Calculated properties

Q: What does DFT-PBEsol give for MnRh2Al3 (P4/mmm) (+0.75% biaxial strain in the (001) plane)?
A: The min. optical phonon freq. at Γ (imag. as negative) is 122.2 cm⁻¹.

Task: estimate the PET-OMat-S (machine-learned potential) result for TiIrPtAu intermetallic (No. 47).
Answer: min. optical phonon freq. at Γ (imag. as negative) 90.59 cm⁻¹